Computed values

Formula & Space group & System & Functional & Remark & Result & experimental value \\
\hline
C$_{26}$H$_{26}$BrN$_3$O$_3$ & #1 & - & r2SCAN+rVV10 & - & energy above the convex hull 225 meV atom⁻¹; cohesive energy of the solid 4.95 eV atom⁻¹; ρ 1.48 g/cc & - \\
(010)-oriented Cd$_3$Te$_2$Se surface & #9 & outermost layer Cd$_2$TeSe, subsurface Cd$_2$TeSe, from the bulk band edges & DFT-HSE06 & - & surface ionization energy 5.89 eV & - \\
(110)-oriented pyrochlore calcium pyroantimonate surface & - & - & r2SCAN+rVV10 & - & specific surface energy 2.22 J/m² & - \\
La$_3$YO$_6$ & #206 & O self-interstitial & DFT-HSE06 & further charges may be stable & charge-state transition level (0/-2) referenced to the VBM 1.58 eV; charge-state transition level (0/-2) under the CBM 2.96 eV & - \\
TlMnSnBr$_5$ & #15 & - & r2SCAN+U+rVV10 & - & EFG V$_{zz}$ (Tl) 13.6 ×10²¹ V/m²; electric field gradient asymmetry η at the thallium nucleus 0.18; EFG V$_{zz}$ (Mn) -1.78 ×10²¹ V/m²; electric field gradient asymmetry η at the manganese nucleus 0.53; absolute value of the nuclear quadrupole coupling constant of manganese 14.2 MHz; highest pure quadrupole resonance frequency of manganese 4.06 MHz & - \\
(110)-oriented MgBeSn$_2$As$_4$ surface & #82 & outermost layer BeSnAs$_2$, subsurface As, from the bulk band edges & DFT-HSE06 & - & surface EA 4.27 eV & - \\
C6H4Ag2AsNO6 & P21 & - & r2SCAN+rVV10 & - & electron effective mass parallel to the layers 5.0 m0; electron DOS mass m$_{de}$ 7.5 m0; CB effective density of states at 300 K 5.1e+20 cm⁻³; energy separation between the two lowest conduction bands 0.00 eV; effective mass (holes) 1.7 m0; hole mass m$_h$ along the layers 1.1 m0 & - \\
SrPd$_2$SnBi & #129 & - & DFT-r2SCAN & - & spectral extent of optical hyperbolicity 0.00 eV; mean ε2 over 800–2500 nm (interband only, no Drude term) 28 & - \\
V$_3$Rh$_3$Ir$_2$ & #71 & - & DFT-r2SCAN & - & g(E$_F$) 0.80 per eV per atom & - \\
AlSiSe$_3$ & #162 & at 600 kelvin & r2SCAN+rVV10 & - & force from third-order IFCs as % of that from second-order IFCs at classical thermal displacements 21; four-phonon scattering as a percentage of all scattering of heat-carrying phonons 8; Wigner coherence term as a percentage of total κ$_L$ 7 & - \\
Cs3RbMo2S8 & #164 & - & r2SCAN+rVV10 shifted to the HSE06 gap & - & calculated absorption onset energy minus bandgap 0.17 eV; direct absorption edge (α = 10 μm⁻¹) 2.84 eV; coefficient of direct absorption for 589 nm light 0.00 per μm; ideal solar cell efficiency for a 0.5 μm thick absorber with direct absorption only 7.5 % & - \\
orthorhombic LaGaO3 & Pnma & Eu substituting for La, 1 in 8 & DFT-PBEsol & - & unit-cell edge length a 5.497 Å; b 7.762 Å; lattice constant c 5.481 Å; average distance from the dopant site to its 8 nearest neighbors 2.520 Å; per-atom volume change ΔV/V$_0$ -0.406 % & - \\
V$_2$O$_5$ (vanadium pentoxide) & #12 & (001) surface plane, outermost layer O, subsurface V & r2SCAN+rVV10 & - & specific surface energy 0.26 J/m² & - \\
cubic boron arsenide & - & vacancy on the As sublattice & r2SCAN with HSE06 band edges & further charges may be stable & unpaired electron count at charge -1 0.00; unpaired electron count at charge -2 1; unpaired electron count at charge -3 0.00 & - \\
amorphous AlLaO$_3$/GaN gate stack & - & - & DFT-r2SCAN & a learned potential made the glass & dielectric film density 4.78 g/cc; gate dielectric optical permittivity ε$_{opt}$ 3.42 & - \\
La$_2$S$_2$Te & #164 & - & r2SCANh & - & calculated lowest direct bandgap 3.118 eV & - \\
Sc$_3$HfCu$_2$ & #99 & - & DFT-r2SCAN & - & L* 78; CIELAB red-green coordinate a* -1; yellowness (b*) 5; colour coordinate C* (CIELAB) 6 & - \\
Ca$_5$Mg & #123 & - & DFT-r2SCAN & - & ρλ along the worst axis 16.8 ×10⁻¹⁶ Ω m² & - \\
K2Ag2US4 & C2/m & - & r2SCAN shifted to the HSE06 gap & - & calculated absorption onset energy minus bandgap 0.46 eV; direct absorption edge (α = 10 μm⁻¹) 3.26 eV; coefficient of direct absorption for 589 nm light 0.00 per μm; ideal solar cell efficiency for a 0.5 μm thick absorber with direct absorption only 7.5 % & - \\
Rb5NbS4F2 & Amm2 & - & r2SCAN+rVV10 & - & average net Bader charge per Rb atom 0.85 e; average net Bader charge per Nb atom 1.96 e; average net Bader charge per S atom -1.11 e; average net Bader charge per F atom -0.88 e & - \\
Sr$_2$ZrWO$_6$ & #2 & - & r2SCAN+U & - & atomic volume 13.4 Å³/atom & - \\
LiYS$_2$ & #166 & mobile electrons & HSE06+SOC & - & Seebeck coefficient α for a doping density of 1e+18/cm³ at 900 K -658 uV/K; Seebeck coefficient α for a doping density of 1e+19/cm³ at 900 K -460 uV/K; Seebeck coefficient α for a doping density of 1e+20/cm³ at 900 K -266 uV/K; Seebeck coefficient α for a doping density of 1e+21/cm³ at 900 K -103 uV/K & - \\
Bi2GaAsTe6 & R3 & temperature: 300 & r2SCAN+rVV10 & - & phonon thermal conductivity along the c axis at 300 K from r2SCAN Boltzmann transport calculations 0.60 W m⁻¹ K⁻¹ & - \\
Ta7Ni & Im-3m & +0.75% biaxial strain in the (110) plane & r2SCAN+rVV10+SOC & - & DOS near E$_F$ (about ±0.2 eV) 1.025 states/eV per atom & - \\
C18H20N2Se2 & P-1 & - & r2SCAN+rVV10 & - & B/G 2.25; longitudinal speed of sound 3.32 km s⁻¹; S-wave velocity V$_S$ 1.75 km s⁻¹; Debye sound velocity v$_D$ 1.96 km s⁻¹; Θ$_D$ 275 K; amorphous limit of the lattice thermal conductivity 0.84 W m⁻¹ K⁻¹ & - \\
LaPdSb & P63mc & - & r2SCAN+rVV10 & - & σ$_{abs}$/V for a small spherical nanoparticle in water at λ = 400–700 nm 15 μm²/μm³; σ$_{abs}$/V for a small spherical nanoparticle in water at λ = 700–1350 nm 2.0 μm²/μm³ & - \\
NaTl$_2$AlF$_6$ & #166 & - & DFT-r2SCAN & - & electron DOS mass m$_{de}$ 2.6 m0; CB effective density of states at 300 K 1.1e+20 cm⁻³; energy separation between the two lowest conduction bands 0.34 eV; effective mass (holes) 2.1 m0; hole DOS effective mass 7.7 m0; 300 K effective density of valence-band states N$_V$ 5.4e+20 cm⁻³ & - \\
Ca$_2$CrVO$_7$ & #8 & - & r2SCAN+U & - & 300 K effective density of valence-band states N$_V$ 8.9e+19 cm⁻³; valence-band separation E$_{v1}$ − E$_{v2}$ within the VBM spin channel 1.81 eV; energy distance to the opposite-spin VBM 1.90 eV & - \\
LaMg7Ni5 & Imm2 & - & DFT-r2SCAN & - & g(E$_F$) 0.49 per eV per atom & - \\
CaMnI4 & C2/m & - & r2SCAN+U+rVV10 & - & hole DOS effective mass 2.1 m0; 300 K effective density of valence-band states N$_V$ 7.5e+19 cm⁻³; valence-band separation E$_{v1}$ − E$_{v2}$ within the VBM spin channel 0.10 eV & - \\
vulcanite copper monotelluride & #59 & spin-restricted & r2SCAN+rVV10 & - & ρ 6.95 g/cc; cohesive energy of the solid 3.37 eV atom⁻¹; DOS(E$_F$) 0.354 per eV per atom & CuTe (Pmmn): cohesive energy 578 kJ/mol (heats of formation); CuTe (orthorhombic, Pmmn): density 7.09 g/cm³ (298 K) \\
Cs4PuF7 & C2/m & - & r2SCAN+U & - & calculated E$_g$ (direct) 2.27 eV; calculated band gap including spin-orbit coupling 1.91 eV & - \\